PET-MAD-S 1.6 (machine-learned potential) run on SrInAlF6 (P312) finished: lowest optical phonon frequency at Γ (imaginary shown as negative) = -35.60 cm⁻¹
SevenNet-0 (machine-learned potential) run on LiLa2CuO2S2 (P-4m2) finished: Voigt–Reuss–Hill shear modulus = 37.22 GPa, Young's modulus (Voigt–Reuss–Hill average) = 95.79 GPa, C11 = 142.5 GPa, C12 = 47.14 GPa, C13 = 49.64 GPa, C33 = 102.9 GPa
r2SCAN run on CaZnAs2 (P4/nmm) finished: hyperbolic window width = 1.48 eV, absorptive part ε2 of the interband dielectric function averaged from 800 to 2500 nm = 5.7
DD-RSH-CAM run on MgSeO4 (Cmcm), O-site vacancy, site 8f at 0 0.24 0.04 (remark: further charges may be stable) finished: E(+/0) - E_VBM = 2.66 eV, E_CBM - E(+/0) = 5.41 eV
DD-RSH-CAM run on CaSiN2 (Pbca), interstitial Si finished: E(4+/2+) - E_VBM = 2.18 eV, E_CBM - E(4+/2+) = 3.28 eV, E(2+/0) - E_VBM = 2.96 eV, E_CBM - E(2+/0) = 2.50 eV, E(0/−) - E_VBM = 3.09 eV, E_CBM - E(0/−) = 2.36 eV
r2SCAN+rVV10 run on Al4BAs5 (R3m) finished: calculated lowest direct bandgap = 0.644 eV
r2SCAN run on PbTaSe2 (P-6m2) finished: reflectivity (450 nm) = 35 %, reflectivity (550 nm) = 38 %, reflectivity (633 nm) = 37 %, reflectivity (650 nm) = 38 %
r2SCAN run on La2Fe2C2N (C2/m) finished: principal EFG component Vzz at the La site = 11.7 ×10²¹ V/m², EFG asymmetry (La) = 0.64, La quadrupolar coupling magnitude = 58.2 MHz, highest ν_NQR(La) = 11.9 MHz, principal EFG component Vzz at the Fe site = 2.82 ×10²¹ V/m², EFG asymmetry (Fe) = 0.41